Simulation summary

Q: What does HSE06 hybrid DFT give for Ge substituting for Si at the ScSi(010)/Si(001) interface (1.69×10¹⁴ cm⁻²) (remark: the Fermi level reaches a band edge; an idealized interface; the same calculation in r2SCAN failed its lab check)?
A: The shift of the electron barrier (doped less clean) is 0.00 eV.

Q: What does r2SCAN+rVV10 give for HoMg(110) on an AlGaN2(100) [wurtzite (11-20)] substrate, coincidence cell 2?
A: The shortest distance across is 2.22 Å and the interface dipole is -0.693 eV.

Q: What does HSE06 hybrid DFT give for a Cl substitutional on S (Cl(S)) in trigonal AgScS2 [P-3m1] (remark: further charges may be stable)?
A: The transition level above valence band (+1/0) is 1.92 eV and the transition level below conduction band (+1/0) is 0.01 eV.

Task: estimate the r2SCAN+rVV10 result for trigonal Hf3Te4S2 [P3m1].
Answer: electrons per atom (filled shells, Hf 5d) 2.8, electrons per atom (filled shells, Te 5s) 1.8, band centre from the Fermi level (filled shells, Te 5s) -11.37 eV, electrons per atom (filled shells, Te 5p) 4.3, band centre from the Fermi level (filled shells, Te 5p) -2.90 eV and electrons per atom (filled shells, S 3p) 4.6

Q: What does HSE06 hybrid DFT give for a Ge–Cd defect pair (Ge(Ga)–Cd(Ga)) in GaN?
A: The binding energy (positive if they attract) (Cd_Ga(0) + Ge_Ga(+1) → Cd_Ga–Ge_Ga(+1)) is 0.16 eV and the binding energy (positive if they attract) (Cd_Ga(-1) + Ge_Ga(+1) → Cd_Ga–Ge_Ga(0)) is 0.53 eV.

Task: estimate the r2SCAN meta-GGA result for tetragonal Cu3MnS4 [I-42m].
Answer: wavelength (dip in reflectance) 660 nm and reflectance (dip in reflectance) 4 %

Task: estimate the r2SCAN and r2SCAN+rVV10 result for Ca2PI [R-3m].
Answer: electronic permittivity 5.45, ionic permittivity 5.52, refractive index 2.33, birefringence 0.076, reflectance below the gap 0.160 and electronic polarisability 16.7 Å³ per formula unit

Task: estimate the r2SCAN meta-GGA result for PdPt2Cu [P4/mmm].
Answer: formation energy -0.09 eV per atom

Task: estimate the PET-OMAD-S (machine-learned potential) result for CsCl-type ScPd.
Answer: shear modulus (Hill average) 36.48 GPa, Young's modulus (Hill average) 98.80 GPa, elastic constant C11 146.0 GPa, elastic constant C12 96.53 GPa, elastic constant C44 47.34 GPa and Poisson's ratio (Hill average) 0.354

Task: estimate the r2SCAN meta-GGA result for Pt2GaSi2 [P63/mmc].
Answer: mean Bader charge (Pt) -1.73 e, mean Bader charge (Ga) 0.71 e and mean Bader charge (Si) 1.38 e

Q: What does r2SCAN meta-GGA give for delafossite AgScO2 [R-3m]?
A: The electron Frohlich coupling is 1.24, the electron polaron binding is 88 meV, the electron polaron mass is 0.80 m_e, the hole Frohlich coupling is 1.63, the hole polaron binding is 117 meV and the mean longitudinal polar phonon is 70 meV.

Task: estimate the DFT (PBEsol) result for the (100) surface of InAlTe3 [P21/c] (12.4 Å film).
Answer: surface ionization energy 5.41 eV

Task: estimate the r2SCAN meta-GGA result for MnP-type NiSi [Pnma].
Answer: nearest neighbours (Ni–Si) 2.26 Å

Task: estimate the HSE06 hybrid DFT result for an As-on-Cd antisite defect (As(Cd)) in chalcopyrite CdGeAs2.
Answer: transition level above valence band (+1/0) 0.52 eV and transition level below conduction band (+1/0) 0.00 eV

Q: What does r2SCAN with spin–orbit coupling give for positive charge carriers (holes) in monoclinic YSe2 [P2_1/c] (remark: The undoped crystal's own electrons and holes change the coefficient by 10 μV/K or more up to 10¹⁹ per cm³ at 600 K and up to 10¹⁹ at 900 K, and the second set's often at heavier doping and lower temperature too. Those values hang on the gap, and on giving electrons and holes the same relaxation time. r2SCAN usually makes a gap too narrow. HSE06 gives these bands a gap of 0.54 eV)?
A: The Seebeck coefficient at 900 K (doping 1e+18 per cm³) is 198 μV/K, the Seebeck coefficient at 900 K (doping 1e+19 per cm³) is 248 μV/K, the Seebeck coefficient at 900 K (doping 1e+20 per cm³) is 233 μV/K and the Seebeck coefficient at 900 K (doping 1e+21 per cm³) is 60 μV/K.

Task: estimate the r2SCAN+rVV10 result for orthorhombic In2Bi [Immm].
Answer: electrons per atom (filled shells, In 5s) 1.3, band centre from the Fermi level (filled shells, In 5s) -4.96 eV, electrons per atom (filled shells, In 5p) 1.8, electrons per atom (filled shells, Bi 6s) 1.7, band centre from the Fermi level (filled shells, Bi 6s) -10.77 eV and electrons per atom (filled shells, Bi 6p) 3.1

Q: What does DFT (PBEsol) give for ZrTiGe2O8 [I-4] (remark: doubtful)?
A: The mean electron effective mass is 6.33 electron masses.

Q: What does r2SCAN+rVV10 give for triclinic ZrSnPt2Se8 [P1] (ε_biax = -2% in the (001) plane)?
A: The theoretical smallest direct gap is 0.941 eV.

Task: estimate the r2SCAN+rVV10 result for orthorhombic Tl2Zn3S4 (001) [Ibam].
Answer: surface energy 0.34 J/m²

Q: What does r2SCAN meta-GGA give for tetragonal Sc2RuIn (101) [P4/mmm] (outermost layer half a layer of Ru, subsurface Sc)?
A: The work function is 3.65 eV.

Task: estimate the PET-OMat-S (machine-learned potential) result for the (10-10) surface of VIrGa [P-62m] (18.6 Å film).
Answer: surface energy 2.10 J/m²

Task: estimate the r2SCAN+U result for Gd2W2O7 [I41/a].
Answer: magnetisation 1.49 T

Q: What does r2SCAN meta-GGA give for orthorhombic Pd2Au3 [Cmcm]?
A: The interband ε2 (3 eV) is 11 and the interband ε2 (5 eV) is 5.3.

Q: What does r2SCAN meta-GGA give for tetragonal V5CrSi2 (001) [P-4m2] (outermost layer half a layer of V, subsurface V2Si)?
A: The work function is 3.82 eV.

Task: estimate the r2SCAN meta-GGA result for tetragonal ScNi4Cu2 [I4/mmm].
Answer: absorption of a small sphere in water (400 to 700 nm) 15 μm²/μm³ and absorption of a small sphere in water (700 to 1350 nm) 3.9 μm²/μm³

Q: What does r2SCAN+rVV10 give for monoclinic KICl2 [P2_1/c]?
A: The mean Bader basin volume (K) is 21.0 Å³, the mean Bader basin volume (I) is 41.5 Å³ and the mean Bader basin volume (Cl) is 32.8 Å³.

Task: estimate the r2SCAN meta-GGA result for orthorhombic Ba2Y(CO3)2F3 [Pbcn] (at T = 300 K).
Answer: frequency below which heat is carried (50%) 41 cm-1 and frequency below which heat is carried (90%) 103 cm-1

Task: estimate the Boltzmann equation in r2SCAN result for rhombohedral Pd12Cu6Te [R-3] (remark: without scattering by electrons; metallic, and in good metals electrons carry most of the heat; the lattice part leaves out scattering by electrons, so may be too high).
Answer: ratio of the best direction's lattice thermal conductivity to the worst's at 300 K by the Boltzmann equation in r2SCAN 1.00, lattice thermal conductivity in its worst direction at 300 K by the Boltzmann equation in r2SCAN 1.77 W/(m K) and mean lattice thermal conductivity in r2SCAN at 300 K 1.77 W/(m K)

Task: estimate the r2SCAN meta-GGA result for triclinic CuMoO4 [P-1].
Answer: isochoric specific heat at 298 K 0.496 J/(g K)

Task: estimate the r2SCAN meta-GGA result for tetragonal Zr2As [I4/mmm].
Answer: permittivity at 633 nm (ε1) -5.0 and permittivity at 633 nm (ε2) 21

Task: estimate the r2SCAN meta-GGA result for CaBe2Ge2-type LaNi2As2 (100) (outermost layer LaNi2As2, subsurface LaNi2As2).
Answer: outer atoms move out from slab middle (La) -0.10 Å

Task: estimate the HSE06 hybrid DFT result for W2IrNi [P4/mmm] (remark: doubtful: it includes the strain energy of another functional's geometry).
Answer: formation energy -0.01 eV per atom